Calculations on B5N3P2 [#44] with PBEsol yield a cell volume V of 158.6 Å³ and a number of atoms in the cell of 20.